## In3Al3P5Bi in Cm
r²SCAN+D4 results
unit cell volume (24 atoms): 588.0 Å³
volume per atom: 24.50 Å³

## GeTa2Te6 in P-1
r²SCAN+rVV10 results
unit cell volume (Z = 8): 2062 Å³

## trigonal Ca5Cu4S7 in P-3m1
DFT-r2SCAN results
unit cell volume: 308.0 Å³
number of formula units Z: 1
volume per atom: 19.25 Å³

## Pb2ZrTiO6 in P4/mmm
SevenNet-0 (machine-learned potential) results
unit cell volume: 138.0 Å³
number of atoms in the cell: 10

## hexagonal NbCu2 in P6/mmm
DFT-r2SCAN results
unit cell volume: 40.61 Å³
number of atoms in the cell: 3
volume per atom: 13.54 Å³

## orthorhombic HfMnCoPt in Pmmm
PET-OMat-S (machine-learned potential) results
unit cell volume (4 atoms): 59.68 Å³

## cubic PbGe in F-43m
DFT-r2SCAN results
unit cell volume (Z = 4): 253.6 Å³
volume per atom: 31.70 Å³

## cubic Ti3Co8ZnSi4 in Pm-3m
DFT-r2SCAN results
unit cell volume: 183.0 Å³
number of formula units Z: 1
volume per atom: 11.44 Å³

## La4Ti5Si4O22 in C2/m
DFT-HSE06 results
unit cell volume: 849.8 Å³
number of atoms in the cell: 70
volume per atom: 12.14 Å³

## rhombohedral Sr3Pt2 in R-3
r²SCAN+rVV10 results
unit cell volume (hexagonal axes): 1311 Å³
number of formula units Z: 9

## HgBe4TeSe3 in P3m1
DFT-r2SCAN results
unit cell volume: 357.8 Å³
number of atoms in the cell: 18

## hcp Mg in P6_3/mmc
DFT-PBEsol results
unit cell volume (2 atoms): 44.97 Å³

## triclinic GaV(OH)6 in P1
r²SCAN+U+rVV10 results
unit cell volume (Z = 1): 101.4 Å³
volume per atom: 7.240 Å³

## NbO2 in P21/c
DFT-r2SCAN results
unit cell volume (12 atoms): 130.2 Å³
volume per atom: 10.85 Å³

## orthorhombic HgGeS in Pmn2_1
DFT-PBEsol results
unit cell volume: 137.9 Å³
number of formula units Z: 2

## tetragonal SrNi12 in I4/mmm
DFT-r2SCAN results
unit cell volume (26 atoms): 319.3 Å³

## BeHg3S2Se2 in Fmm2
TM results
unit cell volume (32 atoms): 760.9 Å³

## tetragonal Zr3CoZn2 in P4/mmm
r²SCAN+rVV10 results
remark: not the ground state; doubtful
unit cell volume: 103.8 Å³
number of atoms in the cell: 6

## rhombohedral La2AgAu in R-3m
DFT-PBEsol results
unit cell volume (hexagonal axes): 349.8 Å³
number of formula units Z: 3

## hexagonal Y10FeCd3 in P6_3/mmc
DFT-r2SCAN results
unit cell volume (Z = 2): 790.2 Å³
volume per atom: 28.22 Å³

## cubic ScGaN2 in Fd-3m
PET-OMAD-S (machine-learned potential) results
unit cell volume: 658.6 Å³
number of formula units Z: 16
volume per atom: 10.29 Å³

## rhombohedral LiOsSb2O6 in R3
DFT-PBEsol results
unit cell volume (hexagonal axes): 365.9 Å³
number of atoms in the cell: 30

## CsAgMnTe2 in Cmme
r²SCAN+rVV10 results
unit cell volume: 673.0 Å³
number of formula units Z: 4

## tetragonal NaClO4 in I4_1/a
DFT-HSE06 results
unit cell volume: 319.9 Å³
number of atoms in the cell: 24
volume per atom: 13.33 Å³

## TlPbO(AsO4) in C2/c
DFT-r2SCAN results
unit cell volume (32 atoms): 477.4 Å³
volume per atom: 14.92 Å³

## IrWO4 in I41md
DFT-r2SCAN results
unit cell volume: 268.6 Å³
number of formula units Z: 4

## FrRb2Ag3Bi2 in R-3m
rev-vdW-DF2 results
unit cell volume (hexagonal axes): 853.5 Å³
number of formula units Z: 3

## monoclinic Rb3Bi2Br9 in P2_1/c
r²SCAN+rVV10 results
unit cell volume (Z = 4): 2043 Å³

## orthorhombic SrCuCrAs2 in F222
SevenNet-l3i5 (machine-learned potential) results
unit cell volume: 407.9 Å³
number of atoms in the cell: 20

## monoclinic CaCd2ZnO4 in Pm
DFT-PBE results
unit cell volume (8 atoms): 128.0 Å³

## monoclinic RhSi in P2_1/c
RPBE results
unit cell volume: 109.2 Å³
number of atoms in the cell: 8

## orthorhombic BaS3 in Aea2
PET-MAD-S 1.6 (machine-learned potential) results
unit cell volume (Z = 4): 458.8 Å³